| Compound | Symmetry | System | Method | Bulk modulus [GPa] |
|---|---|---|---|---|
| KSb2O4(PO4) | C2/c | - | r2SCAN | 85 |
| La2PtAs2 | P63/mmc | - | r²SCAN+rVV10 | 95 |
| Nb2MoB6 | P6/mmm | - | r2SCAN | 292 |
| SrNiSnN | P4/nmm | - | PBEsol | 91 |
| SrLa2Zn6 | P6/mmm | - | r2SCAN | 50 |
| HfRu4Al3 | Pmmm | - | r2SCAN | 215 |
| La2CuZnAl6 | P4mm | - | r2SCAN | 82 |
| CdTi3N2 | P63/mmc | - | r2SCAN | 166 |
| AgNa4Cl5 | Immm | lattice parameters set to KNa4Cl5 values | PET-OMAD-S+D3(BJ) (machine-learned potential) | 22 |
| CoPt2Ni3 | P-3m1 | - | SevenNet-0 (machine-learned potential) | 258 |
| Mn6Sn2C | Fm-3m | - | r2SCAN | 88 |
| Sr2Au2AsP | P-6m2 | - | r2SCAN | 67 |
| VW4Mo3 | Immm | - | r2SCAN | 288 |
| CdGeTeSe | P3m1 | - | r²SCAN+rVV10 | 42 |
| InAlN2 | Pmm2 | - | r2SCAN | 173 |
| Ba8In2Ga | C2/m | - | r2SCAN | 15 |
| Sr2CaSe3 | P-3m1 | - | r²SCAN+rVV10 | 49 |
| Y2RhAl3 | P63/mmc | - | r2SCAN | 102 |
| scandium monotelluride | P4/nmm | - | r²SCAN+rVV10 | 60 |
| ZrW3Fe8 | P3m1 | - | r2SCAN | 186 |
| silver aluminum oxide | P31m | - | r2SCAN | 74 |
| YNiRu2C | P4/mmm | - | r2SCAN | 208 |
| Mo8P5 | Pm | - | r2SCAN | 244 |
| CaNi2O3(O2) | Pmmn | - | r2SCAN | 103 |